Calculated properties

Calculations on an Y-on-Zn antisite defect (Y_Zn) in ZnYAsO (P4/nmm) with r2SCAN with HSE06 band edges yield a transition level above valence band (+1/-1) of 1.18 eV, a transition level below conduction band (+1/-1) of 0.61 eV, a transition level above valence band (-1/-2) of 1.60 eV, a transition level below conduction band (-1/-2) of 0.20 eV, a transition level above valence band (-2/-3) of 1.66 eV and a transition level below conduction band (-2/-3) of 0.14 eV. Calculations on a B-for-Si substitution adjacent to an As-for-Si substitution (B_Si–As_Si) in α-quartz SiO2 with r²SCAN (remark: the host may rearrange around As_Si–B_Si(-2)) yield a transition level above valence band (0/-2) of 4.45 eV. Calculations on a N-for-O substitution (N_O) in ZnCdMg2O4 (I-42m) with r2SCAN with HSE06 band edges yield a transition level above valence band (+1/0) of 0.91 eV, a transition level below conduction band (+1/0) of 2.08 eV, a transition level above valence band (0/-1) of 2.20 eV and a transition level below conduction band (0/-1) of 0.79 eV. With HSE06, we obtain for a N-for-O substitution (N_O) in Mg6GeO8 (Fm-3m) (24e Wyckoff site, (x, y, z) = (0.23, 0, 0)) a transition level above valence band (+3/+2) of 0.26 eV, a transition level below conduction band (+3/+2) of 5.92 eV, a transition level above valence band (+2/+1) of 0.35 eV, a transition level below conduction band (+2/+1) of 5.83 eV, a transition level above valence band (+1/0) of 1.32 eV and a transition level below conduction band (+1/0) of 4.86 eV. With r²SCAN, we obtain for a N-for-O substitution adjacent to an Al-for-Ga substitution (N_O–Al_Ga) in ZnGaInO4 (P2/m) (long-range-ordered alloy) a transition level above valence band (+2/0) of 0.05 eV and a transition level above valence band (0/-1) of 1.40 eV. With r2SCAN with HSE06 band edges, we obtain for a N-for-O substitution (N_O) in A-type Dy2O3 (Wyckoff position 1a (0, 0, 0)) (remark: 4f levels left out) a transition level above valence band (0/-1) of 2.10 eV and a transition level below conduction band (0/-1) of 3.65 eV. With r2SCAN with HSE06 band edges, we obtain for the H interstitial (H_i) in 8H-SiC a transition level above valence band (+1/-1) of 1.79 eV and a transition level below conduction band (+1/-1) of 0.86 eV. With r²SCAN, we obtain for a missing O atom adjacent to a Sc-for-Mg substitution (V_O–Sc_Mg) in rock salt MgO (remark: at or just beyond a band edge in HSE06) a transition level above valence band (0/-1) of 5.67 eV. Calculations on Se on Al's site in amorphous Al2O3 (mean over sites) with HSE06 (remark: this method failed its lab check; a learned potential made the glass) yield a transition level above valence band (+3/+2) of 0.22 eV, a transition level below conduction band (+3/+2) of 5.24 eV, a transition level above valence band (+2/+1) of 0.25 eV, a transition level below conduction band (+2/+1) of 5.22 eV, a transition level above valence band (+1/0) of 2.97 eV and a transition level below conduction band (+1/0) of 2.50 eV. With r2SCAN with HSE06 band edges, we obtain for a Sn-on-Sb antisite defect (Sn_Sb) in SnAlSbO6 (P-31c) (remark: further charges may be stable) a transition level above valence band (0/-1) of 1.38 eV and a transition level below conduction band (0/-1) of 2.18 eV. Calculations on N on Al's site in GaAlN2 (P3m1) with HSE06 yield a transition level above valence band (+2/+1) of 0.65 eV, a transition level below conduction band (+2/+1) of 3.57 eV, a transition level above valence band (+1/0) of 1.86 eV and a transition level below conduction band (+1/0) of 2.36 eV. Calculations on a N-for-Te substitution (N_Te) in Cd7HgTe8 (F-43m) (16e Wyckoff site, (x, y, z) = (0.38, 0.38, 0.38)) with HSE06 yield a transition level above valence band (0/-1) of 0.06 eV and a transition level below conduction band (0/-1) of 1.22 eV. Calculations on S vacancy in TlAlGeS3 (P21/m) (site 2e at 0.64 0.25 0.4) with r2SCAN with HSE06 band edges (remark: further charges may be stable) yield a transition level above valence band (+1/0) of 0.40 eV and a transition level below conduction band (+1/0) of 0.71 eV. With r2SCAN with HSE06 band edges, we obtain for a P-for-S substitution (P_S) in B3 BeS a transition level above valence band (0/-1) of 1.71 eV and a transition level below conduction band (0/-1) of 2.38 eV. With r2SCAN+rVV10 with HSE06 band edges, we obtain for a missing Se atom (V_Se) in PbSe (Cmcm) (remark: further charges may be stable) a transition level above valence band (+2/0) of 0.85 eV and a transition level below conduction band (+2/0) of 0.48 eV. With HSE06, we obtain for a native H interstitial (H_i) in MgSr2H6 (P-3m1) a transition level above valence band (+1/-1) of 2.48 eV and a transition level below conduction band (+1/-1) of 1.24 eV. Calculations on a missing Hf atom adjacent to a Si-for-Hf substitution (V_Hf–Si_Hf) in o-HfO2 (Pca21) with HSE06 (remark: the host may rearrange around Si_Hf–v_Hf(0); the host may rearrange around Si_Hf–v_Hf(-2)) yield a transition level above valence band (0/-2) of 1.76 eV and a transition level below conduction band (0/-2) of 4.32 eV. With HSE06, we obtain for a S-for-N substitution (S_N) in CdCN2 (R-3m) a transition level above valence band (+1/-1) of 2.24 eV and a transition level below conduction band (+1/-1) of 1.39 eV. With r²SCAN, we obtain for a missing Ge atom (V_Ge) in argutite (GeO2) (remark: v_Ge(0) can rearrange into a lower defect; the host may rearrange around v_Ge(0); the host may rearrange around v_Ge(-1); v_Ge can rearrange into a lower defect) a transition level above valence band (0/-1) of 0.78 eV. Calculations on Hg vacancy in HgCdS2 (Pmn21) with HSE06 (remark: further charges may be stable) yield a transition level above valence band (+4/+2) of 0.26 eV, a transition level below conduction band (+4/+2) of 0.98 eV, a transition level above valence band (+2/0) of 0.70 eV, a transition level below conduction band (+2/0) of 0.54 eV, a transition level above valence band (0/-2) of 0.83 eV and a transition level below conduction band (0/-2) of 0.41 eV. Calculations on a Li-for-Ca substitution (Li_Ca) in Zr3Ca2O8 (C2/m) with DD-RSH-CAM (remark: further charges may be stable) yield a transition level above valence band (0/-1) of 2.23 eV and a transition level below conduction band (0/-1) of 4.79 eV. With DD-RSH-CAM, we obtain for a missing Cu atom (V_Cu) in CuSr2O2Br (R-3m) a transition level above valence band (+1/0) of 0.77 eV, a transition level below conduction band (+1/0) of 4.74 eV, a transition level above valence band (0/-1) of 2.33 eV and a transition level below conduction band (0/-1) of 3.19 eV. With HSE06, we obtain for a missing Se atom (V_Se) in TaCuRb2Se4 (Fddd) (remark: further charges may be stable) a transition level above valence band (+1/0) of 1.09 eV and a transition level below conduction band (+1/0) of 1.82 eV. Calculations on a Ti-for-Ga substitution adjacent to a S-for-O substitution (Ti_Ga–S_O) in monoclinic Ga2O3 with r²SCAN (remark: S_O–Ti_Ga(+5) may not be converged) yield a transition level above valence band (+5/+3) of 0.08 eV. With r2SCAN with HSE06 band edges, we obtain for O vacancy in Ba2AlNbO6 (Fm-3m) a transition level above valence band (+2/+1) of 3.22 eV, a transition level below conduction band (+2/+1) of 1.26 eV, a transition level above valence band (+1/0) of 3.89 eV, a transition level below conduction band (+1/0) of 0.60 eV, a transition level above valence band (0/-1) of 4.23 eV and a transition level below conduction band (0/-1) of 0.25 eV. Calculations on a native Cd interstitial (Cd_i) in CdMg5O6 (C2/m) with HSE06 (remark: further charges may be stable) yield a transition level above valence band (+2/0) of 3.86 eV and a transition level below conduction band (+2/0) of 0.69 eV. Calculations on an Yb-for-Al substitution (Yb_Al) in melt-quenched amorphous AlN (site-averaged) with r²SCAN (remark: the same calculation in HSE06 failed its lab check in oxides; a learned potential made the glass) yield a transition level above valence band (+1/0) of -0.06 eV and a transition level above valence band (0/-1) of 1.86 eV. Calculations on a Bi-on-Hf antisite defect (Bi_Hf) in Bi6HfO16P2 (C2) with r2SCAN with HSE06 band edges yield a transition level above valence band (-1/-3) of 4.01 eV and a transition level below conduction band (-1/-3) of 0.11 eV. With HSE06, we obtain for the H interstitial (H_i) in orthorhombic PrBO3 (remark: 4f levels left out) a transition level above valence band (+1/-1) of 3.99 eV and a transition level below conduction band (+1/-1) of 2.35 eV. Calculations on interstitial O in brookite TiO2 (Pbca) with DD-RSH-CAM yield a transition level above valence band (+3/+2) of 1.10 eV, a transition level below conduction band (+3/+2) of 3.58 eV, a transition level above valence band (+2/0) of 1.72 eV, a transition level below conduction band (+2/0) of 2.96 eV, a transition level above valence band (0/-2) of 3.35 eV and a transition level below conduction band (0/-2) of 1.34 eV. With DD-RSH-CAM, we obtain for an Y-for-Cd substitution (Y_Cd) in rock salt CdS a transition level above valence band (+1/0) of 1.57 eV and a transition level below conduction band (+1/0) of 0.00 eV. With HSE06, we obtain for a missing Se atom (V_Se) in Cd3HgSe4 (P-43m) (remark: further charges may be stable) a transition level above valence band (+2/0) of 1.00 eV and a transition level below conduction band (+2/0) of 0.06 eV.